At the DFT-PBEsol level, SnSi11 (Cm) shows a cell volume V of 506.1 Å³ and a number of atoms in the cell of 24. At the MACE-MPA-0 (machine-learned potential) level, rhombohedral LaAlO3 (R-3c) shows a cell volume V (hexagonal axes, Z = 6) of 335.2 Å³. At the MACE-MPA-0 (machine-learned potential) level, Hf2Co3Ga (R-3m) shows a cell volume V (hexagonal axes) of 252.9 Å³ and a number of atoms in the cell of 18. At the DFT (LDA) level, MgZn5Se6 (P3m1) shows a cell volume V of 267.5 Å³ and a number of atoms in the cell of 12. At the DFT (r2SCAN) level, Ta3WC3 (R-3m) shows a cell volume V (hexagonal axes) of 504.4 Å³ and a number of formula units Z of 6. At the DFT (LDA) level, VNbO4 (I-4m2) shows a cell volume V of 139.5 Å³ and a number of formula units Z of 2. According to SG4, CuHg2AlSe4 (Cm) has a cell volume V (Z = 2) of 395.6 Å³ and a volume per atom of 24.72 Å³. At the DFT (r2SCAN) level, Sc5NbN6 (C2/m) shows a cell volume V (24 atoms) of 267.1 Å³. According to revPBE, YGaInN3 (Cm) has a cell volume V of 375.6 Å³, a number of formula units Z of 4 and a volume per atom of 15.65 Å³. According to HSE06+D3, BiCdSe2Br (Pnma) has a cell volume V of 519.2 Å³ and a number of formula units Z of 4. According to DFT (r2SCAN), NaLaO2 (R-3m) has a cell volume V (hexagonal axes, 12 atoms) of 193.3 Å³. At the rVV10 level, HfZrSnC (P63mc) shows a cell volume V of 145.3 Å³, a number of formula units Z of 2 and a volume per atom of 18.16 Å³. At the PET-OMAD-S (machine-learned potential) level, Cd3HgZn2Se6 (Cm) shows a cell volume V of 629.3 Å³ and a number of formula units Z of 2. According to DFT-PBEsol, CaAu2GaGe (I4mm) has a cell volume V of 200.2 Å³ and a number of atoms in the cell of 10. At the DFT (r2SCAN) level, TaMoSi (Pnma) shows a cell volume V of 184.4 Å³ and a number of atoms in the cell of 12. According to r2SCAN+D3(BJ)-ATM, Sc3AlN4 (R-3m) has a cell volume V (hexagonal axes) of 252.5 Å³, a number of atoms in the cell of 24 and a volume per atom of 10.52 Å³. According to DFT (r2SCAN), Li2PtCl6 (Fm-3m) has a cell volume V of 855.8 Å³ and a number of atoms in the cell of 36. According to GFN1-xTB (tight binding), In4NAs3 (P3m1) has a cell volume V (Z = 1) of 198.1 Å³. At the DFT (r2SCAN) level, InN (Pbam) shows a cell volume V of 254.2 Å³ and a number of formula units Z of 8. According to DFT-PBEsol, K3AuGe4 (Pmmn) has a cell volume V (16 atoms) of 474.4 Å³. At the HISS+SOC level, RhCu3 (P-6m2) shows a cell volume V of 50.03 Å³, a number of atoms in the cell of 4 and a volume per atom of 12.51 Å³. At the DFT-PBEsol level, Mn2PbAl (P4/mmm) shows a cell volume V (Z = 1) of 65.49 Å³. According to GFN1-xTB (tight binding), NbMoS2Se2 (P-6m2) (remark: doubtful: it relaxed to a cell whose proportions differ from the given one's by over 8%) has a cell volume V (6 atoms) of 105.7 Å³ and a volume per atom of 17.61 Å³. At the MACE-MPA-0 (machine-learned potential) level, In4Al2B2Sb3As5 (Amm2) shows a cell volume V (32 atoms) of 825.2 Å³. According to MACE-MPA-0 (machine-learned potential), Cu2ReCo3Si3 (Amm2) (remark: doubtful: it relaxed to a cell whose proportions differ from the given one's by over 8%) has a cell volume V (Z = 2) of 208.6 Å³. At the vdW-DF2 level, CdSbO2F (P21/m) shows a cell volume V of 173.9 Å³ and a number of formula units Z of 2. At the DFT-PBEsol level, MgCdMn4Te6 (P3m1) (remark: not the ground state) shows a cell volume V of 378.6 Å³ and a number of formula units Z of 1. At the HSE06+D3 level, TbB4 (P4/mbm) shows a cell volume V of 196.2 Å³ and a number of formula units Z of 4. At the DFT (r2SCAN) level, NbTa2W5 (Pm) shows a cell volume V of 132.2 Å³ and a number of atoms in the cell of 8. According to SCAN+rVV10, Mg2V2O7 (C2/m) has a cell volume V of 261.2 Å³, a number of formula units Z of 2 and a volume per atom of 11.88 Å³. At the PET-MAD-S 1.6+D3(BJ) (machine-learned potential) level, C22F14 (P21/c) shows a cell volume V (Z = 2) of 786.6 Å³. According to DFT (r2SCAN), Cs4Li4PoTe3 (I4mm) has a cell volume V (Z = 2) of 868.9 Å³ and a volume per atom of 36.21 Å³.